First-principles data

monoclinic Mn2ZrF8 (C2/m) was studied in r2SCAN+U, where its total magnetic moment per formula unit equals 0.00 μB. NpSe (Fm-3m) was studied in r2SCAN (remark: another spin order may be lower), where its net magnetic moment equals 4.43 μB per formula unit. K3Li2Nb5O15 (P4bm) was studied in r2SCAN, where its total spin moment per formula unit equals 0.00 μB. hexagonal GdCd3 (P63/mmc) was studied in PBEsol (remark: other calculations of this phase find no net moment), where its net moment per formula unit equals 7.29 μB. Within r2SCAN, rock-salt YS (Fm-3m) is found to have a net moment of 0.00 μB/formula unit. rhombohedral NiGeO3 (R-3) was studied in r2SCAN, where its magnetic moment per formula unit equals 0.00 μB. Within r2SCAN+rVV10, triclinic CsGeTaS5 (P-1) is found to have a magnetic moment of 0.00 μB per formula unit. Within r2SCAN, orthorhombic KOH (potassium hydroxide) (Cmcm) is found to have a magnetic moment per formula unit of 0.00 μB. triclinic NaLi5Ga8Sb2Te12 (P1) was studied in r2SCAN, where its net moment equals 0.00 μB/formula unit. Within r2SCAN, rhombohedral KCuSc2S4 (R3m) is found to have a net moment per formula unit of 0.00 μB. Within r2SCAN, tetragonal ScMo (P4/nmm) is found to have a total magnetic moment of 0.00 μB/formula unit. Within r2SCAN, tetragonal FeNiB (P4/mbm) is found to have a total magnetic moment of 2.66 μB/formula unit. LiNiO2 (C2/m) was studied in r2SCAN+U, where its magnetic moment equals 1.0 μB/formula unit. Within r2SCAN, Ti2NbAl (Fm-3m) is found to have a magnetic moment per formula unit of 0.00 μB. Within r2SCAN+D4, Nb2TeBr3 (P-1) is found to have a total magnetic moment of 0.00 μB per formula unit. Within r2SCAN, tetragonal PaMgCSb (P4/nmm) is found to have a total magnetic moment of 0.00 μB/formula unit. Within HSE06, monoclinic AuGa3O6 (P21/c) is found to have a total spin moment per formula unit of 0.00 μB. rhombohedral CaZn2O3 (R3m) was studied in HSE06, where its magnetic moment equals 0.00 μB/formula unit. GaCr3MoSe8 (Cm) was studied in PBE, where its net magnetic moment equals 3.00 μB per formula unit. rhombohedral Ag6CuF12 (R-3) was studied in r2SCAN (remark: the magnetic order is undecided), where its net magnetic moment equals 1.00 μB/formula unit. Sr3Th2NpN6 (C2/m) was studied in r2SCAN, where its magnetic moment equals 3.0 μB/formula unit. Within HSE06, tetragonal Co4Ga3Ge (P4/mmm) is found to have a total spin moment of 3.39 μB per formula unit. tetragonal ReNCl (P4/nmm) was studied in OFR2 (remark: another spin order may be lower), where its magnetic moment per formula unit equals 0.81 μB. AgMg2GaTe4 (I-42m) was studied in r2SCAN, where its magnetic moment per formula unit equals 0.00 μB.